Computed values

GaSn$_{2}$Sb in I$\bar{4}$2d, lead dopant on a gallium site (PbGa), sublattice concentration 1/8 by r2SCAN+rVV10 → density of states within about 0.4 eV of the Fermi level 0.198 states/eV per atom